Simulation summary

crystal; symmetry; theory; remark; result
V6GaSn4; R-3m; DFT (PBE); -; net moment 0.00 μB/formula unit
cubic antiperovskite Ca₃AsN; -; r2SCAN+rVV10; -; magnetic moment 0.00 μB per formula unit
Rb₂CrGeCl₆; I4/mmm; r2SCAN+U+rVV10; the magnetic order is undecided; total spin moment per formula unit 0.00 μB
MnFe₂Al; I4/mmm; DFT-LDA; -; M_tot per f.u. 0.00 μB